Simulation summary

According to r2SCAN meta-GGA, PtMn2Cr (P4/mmm) (remark: doubtful: it relaxed to a cell whose proportions differ from the given one's by over 8%) has a unit cell volume (4 atoms) of 62.27 Å³. According to vdW-DF, tetragonal TiPbO3 (P4mm) has a unit cell volume (Z = 1) of 73.27 Å³. According to r2SCAN meta-GGA, RuO4 (I-43m) has a volume of the conventional unit cell of 179.5 Å³, a number of formula units Z of 2 and a volume per atom of 17.95 Å³. According to HSE06 hybrid DFT, SnAu6In2Sr4Ge7 (I-42m) has a unit cell volume of 902.0 Å³ and a number of formula units Z of 2. At the AM05 level, delta-AuSn (P63/mmc) shows a unit cell volume (4 atoms) of 89.78 Å³ and a volume per atom of 22.44 Å³. According to r2SCAN+rVV10, MoWS4 (P-6m2) has a cell volume V of 108.5 Å³ and a number of formula units Z of 1. At the HSE06 hybrid DFT level, BaAuZn2Ga (I4mm) shows a conventional cell volume of 228.1 Å³ and a number of atoms in the cell of 10. At the r2SCAN+rVV10 level, Cd3Cs2S6 (C2/c) shows a volume of the conventional unit cell of 1239 Å³ and a number of formula units Z of 4. According to AM05, Sc3SiC (Pm-3m) has a unit cell volume of 84.24 Å³, a number of atoms in the cell of 5 and a volume per atom of 16.85 Å³. According to GGA-PBEsol, CuSr2O2Cl2 (I4/mmm) has a unit cell volume (14 atoms) of 241.0 Å³. According to r2SCAN meta-GGA, CdCa5 (C2/m) has a unit cell volume of 456.7 Å³ and a number of formula units Z of 2. At the r2SCAN meta-GGA level, ScIn3N4 (P63mc) shows a volume of the conventional unit cell of 244.5 Å³ and a number of atoms in the cell of 16.